Simulation summary

| Formula | Symmetry | System | Functional | Remark | Result |
|---|---|---|---|---|---|
| Mg30NiAlO32 | P4/mmm | - | r2SCAN+U | - | Ni-site V_zz 27.1 ×10²¹ V/m²; EFG asymmetry (Ni) 0.00; Ni quadrupolar coupling constant C_Q (absolute value) 106 MHz; maximum nickel nuclear quadrupole resonance (NQR) frequency 53.2 MHz; Al-site V_zz 0.55 ×10²¹ V/m²; EFG asymmetry (Al) 0.00 |
| (101)-oriented NdPS surface | Pnma | Nd-terminated, with Nd and S beneath, from the bulk band edges | r2SCAN | 4f levels left out | E_vac − E_CBM 3.46 eV |
| C49-TiSi2 on CdZnTe2(110) | - | - | r2SCAN with HSE06 band edges | this method failed a lab check: a barrier's change between two contacts on one III–V crystal; this method failed a lab check: a barrier's change between two nitrides or other such compounds on Si or Ge | Schottky barrier to the conduction band 0.52 eV; Schottky barrier to the valence band 0.96 eV |
| RbCaScF6 | Imma | - | r2SCAN | - | ΔE_hull 73 meV atom⁻¹; atomisation energy per atom 5.29 eV atom⁻¹; D_calc 2.77 g cm⁻³ |
| Cl | Cmce | at a pressure of 6 GPa | HSE06+D3 | - | longest Cl–X distance (X = first-shell neighbor) 1.968 Å; relative volume variation -32.73 % |
| Zr5CoSn3 | P6_3/mcm | - | r2SCAN | - | plasma frequency ω_p 2.71 eV; v_F,rms 2.83 ×10⁵ m/s; product of resistivity and mean free path 20.9 ×10⁻¹⁶ Ω m²; minimum unscreened plasma frequency 1.93 eV; ħω_p (max) 3.81 eV; best-axis ρλ 11.1 ×10⁻¹⁶ Ω m² |
| Sb2GaPAs2 | Imm2 | - | r2SCAN | doubtful: it relaxed to a cell whose proportions differ from the given one's by over 8%; without LO-TO splitting | highest optical phonon frequency at Γ 354 cm⁻¹ |
| Pb2CGe | R3m | +1.5% uniaxial deformation along [0001] | PET-OMat-S (machine-learned potential) | - | atomic volume 26.2 Å³/atom |
| HfIr | Cmcm | - | r2SCAN | - | plasma frequency ω_p 4.02 eV; v_F,rms 6.07 ×10⁵ m/s; product of resistivity and mean free path 19.2 ×10⁻¹⁶ Ω m²; minimum unscreened plasma frequency 1.94 eV; ħω_p (max) 5.74 eV; best-axis ρλ 9.77 ×10⁻¹⁶ Ω m² |
| BaMgPd2Ag2 | P-3m1 | - | LDA | - | theoretical band gap 0.00 eV |
| Li2Mn3P9O28 | P-1 | - | r2SCAN+U | - | incompressibility 91 GPa |
| K3Tl2AgI6 | C2/m | - | r2SCAN+rVV10 | - | E_form -1.09 eV atom⁻¹ |
| ZrZnGa6 | Cmmm | - | r2SCAN | - | plasma frequency ω_p 5.70 eV; v_F,rms 8.75 ×10⁵ m/s; product of resistivity and mean free path 14.2 ×10⁻¹⁶ Ω m²; minimum unscreened plasma frequency 5.36 eV; ħω_p (max) 6.28 eV; best-axis ρλ 11.8 ×10⁻¹⁶ Ω m² |
| Co2Ni | C2/m | - | r2SCAN | - | E_form 0.00 eV atom⁻¹ |
| Mg2MnTe3 | Cc | - | r2SCAN+rVV10 | - | effective electron mass at 18° to the c direction 1.1 m_e; electron effective mass along the b axis 1.5 m_e; effective mass of conduction electrons along a direction inclined 18° to the reciprocal lattice vector a* 1.7 m_e |
| SrMo6Te6 | P-6 | - | r2SCAN+rVV10 | - | PDOS(E_F) of strontium 4d orbitals per eV per atom of Sr 0.11; PDOS(E_F) of molybdenum 4d orbitals per eV per atom of Mo 0.24; PDOS(E_F) of tellurium 5s orbitals per eV per atom of Te 0.002; PDOS(E_F) of tellurium 5p orbitals per eV per atom of Te 0.049 |